Calculated properties

r²SCAN run on W₂CoAl₃ in R-3m, #166 finished: density of states within about 0.2 eV of the Fermi level = 0.280 states/eV per atom
r²SCAN+D3(BJ) run on SrAgSi₃ in I4mm, #107, (110) biaxial strain, ε = +1.2% finished: density of states within about 0.2 eV of the Fermi level = 0.212 states/eV per atom, energy relative to the unstrained cell = 2.141 meV/atom, mean in-plane stress, positive in tension = 1.470 GPa
SCAN run on Ir₃Zn in P4/mmm, #123 finished: density of states within about 0.2 eV of the Fermi level = 0.630 states/eV per atom, mean Fermi velocity = 5.467 10⁵ m/s
GGA-PBEsol run on TiNbZn in Imm2, #44, lattice fixed to that of TiNbAl finished: density of states within about 0.2 eV of the Fermi level = 0.738 states/eV per atom, mean Fermi velocity = 3.402 10⁵ m/s, Drude plasma energy (mean over directions) = 3.864 eV, resistivity times mean free path, ρλ (mean over directions) = 12.84 10⁻¹⁶ Ω m²
r²SCAN run on Al₃Co₂ in P-3m1, #164 finished: density of states within about 0.2 eV of the Fermi level = 0.758 states/eV per atom
r²SCAN+SOC run on Zr₃TiBi₂As₂ in P3m1, #156 finished: density of states within about 0.2 eV of the Fermi level = 0.316 states/eV per atom
HSE run on ordered Zr₀.₅Ti₀.₅B₂ in P6/mmm, #191 finished: density of states within about 0.2 eV of the Fermi level = 0.112 states/eV per atom
DFT-LDA run on Y₂IrNi in Amm2, #38 finished: density of states within about 0.2 eV of the Fermi level = 0.684 states/eV per atom, mean Fermi velocity = 3.661 10⁵ m/s
GGA-PBEsol run on Ag₂CuIn in Pmmm, #47 finished: density of states within about 0.2 eV of the Fermi level = 0.287 states/eV per atom, mean Fermi velocity = 11.54 10⁵ m/s, shear modulus (Hill average) = 28.95 GPa, Young's modulus (Hill average) = 79.97 GPa, Drude plasma energy (mean over directions) = 8.428 eV, resistivity times mean free path, ρλ (mean over directions) = 8.882 10⁻¹⁶ Ω m²
r²SCAN run on Ti₅Cr in Cmmm, #65 finished: density of states within about 0.2 eV of the Fermi level = 1.118 states/eV per atom
HSE run on Zr₂MnRh(110) surface in P4/mmm, #123, slab thickness = 9.0 Å (remark: doubtful) finished: density of states within about 0.2 eV of the Fermi level = 0.546 states/eV per atom
r²SCAN run on CaYC4 in Cmmm finished: density of states within about 0.2 eV of the Fermi level = 0.147 states/eV per atom, shear modulus (Hill average) = 40.88 GPa, Young's modulus (Hill average) = 106.7 GPa, Poisson's ratio (Hill average) = 0.305, longitudinal speed of sound in a polycrystal = 6.588 km/s, transverse speed of sound in a polycrystal = 3.489 km/s